Within r²SCAN, Mn5Pb2Al (I4/mmm) (remark: doubtful) is found to have a shear modulus (Hill average) of 22.55 GPa, a Young's modulus (Hill average) of 60.31 GPa, an elastic constant C11 of 127.4 GPa, an elastic constant C12 of 23.07 GPa, an elastic constant C13 of 47.73 GPa and an elastic constant C33 of 72.34 GPa. AgGdSrTe2Se (Cmcm) was studied in r²SCAN+rVV10, where its field gradient Vzz (Ag) equals -0.95 ×10²¹ V/m², its field gradient's asymmetry (Ag) equals 0.92, its field gradient Vzz (Sr) equals -1.48 ×10²¹ V/m², its field gradient's asymmetry (Sr) equals 0.06, its quadrupole coupling size (Sr) equals 10.9 MHz and its highest NQR line (Sr) equals 1.82 MHz. Within r²SCAN+rVV10, Sb2Te(0001)/Yb(111) is found to have a work of separation of 1.38 J/m² and a shortest distance across of 3.01 Å. Within r²SCAN, InCu2Zr2 (P4/mbm) is found to have a volume of 18 Å³ per atom.